r²SCAN gives Ca3RuN3 in Cmcm an average Bader volume of Ca of 12.8 Å³, an average Bader volume of Ru of 22.1 Å³ and an average Bader volume of N of 16.3 Å³.
r2SCAN+rVV10 gives RaLa2Br8 in C2/m an average Bader volume of Ra of 32.2 Å³, an average Bader volume of La of 21.1 Å³ and an average Bader volume of Br of 34.5 Å³.
r²SCAN predicts that Ta2NbAl in P4/mmm has an average Bader volume of Ta of 19.3 Å³, an average Bader volume of Nb of 16.7 Å³ and an average Bader volume of Al of 14.3 Å³.
r2SCAN+U predicts that Ca5Mn8O13 in R3m has an average Bader volume of Ca of 11.0 Å³, an average Bader volume of Mn of 10.0 Å³ and an average Bader volume of O of 13.5 Å³.
r²SCAN gives La4InSi3 in Pmm2 an average Bader volume of La of 26.3 Å³, an average Bader volume of In of 30.9 Å³ and an average Bader volume of Si of 28.6 Å³.
r²SCAN gives Cu2NiSn3S8 in R-3m an average Bader volume of Cu of 14.5 Å³, an average Bader volume of Ni of 10.7 Å³, an average Bader volume of Sn of 14.5 Å³ and an average Bader volume of S of 23.9 Å³.
r²SCAN gives Ca2IrPdP2 in Pmc21 an average Bader volume of Ca of 13.3 Å³, an average Bader volume of Ir of 24.9 Å³, an average Bader volume of Pd of 22.8 Å³ and an average Bader volume of P of 21.6 Å³.
r2SCAN+rVV10 predicts that Ba3PdP in P21/c has an average Bader volume of Ba of 31.8 Å³, an average Bader volume of Pd of 39.1 Å³ and an average Bader volume of P of 40.1 Å³.
r²SCAN gives BiCu3S4 in Pmn21 an average Bader volume of Bi of 25.1 Å³, an average Bader volume of Cu of 13.4 Å³ and an average Bader volume of S of 24.0 Å³.
r²SCAN gives Hf3V4P4 in Immm an average Bader volume of Hf of 13.7 Å³, an average Bader volume of V of 11.1 Å³ and an average Bader volume of P of 19.2 Å³.
r²SCAN predicts that Sc11In9Ga4 in Cmmm has an average Bader volume of Sc of 13.3 Å³, an average Bader volume of In of 29.4 Å³ and an average Bader volume of Ga of 24.4 Å³.
r2SCAN+rVV10 predicts that C14H4Cl2N2O6 in P21/c has an average Bader volume of C of 9.5 Å³, an average Bader volume of H of 5.9 Å³, an average Bader volume of O of 15.9 Å³, an average Bader volume of N of 6.2 Å³ and an average Bader volume of Cl of 27.9 Å³.